First-principles data

Within r²SCAN with spin–orbit coupling, C7H4AgBrO3 (P21/c) is found to have a spin splitting ΔEVB of 0.00 meV, a spin-splitting parameter α of the valence band of 0.00 eV Å, an energy separation of the spin-split conduction bands of 0.00 meV and a SOC-induced spin-splitting parameter α (conduction band) of 0.00 eV Å.

Li2AlB5O10 (P21/c) was studied in r²SCAN shifted to the HSE06 gap, where its n∞ equals 1.54, its electronic part of the relative permittivity (εel) equals 2.37, its refractive index at a wavelength of 589 nm equals 1.55, its long-wavelength Δn equals 0.054, its Δn at 589 nm equals 0.056 and its constringence equals 81.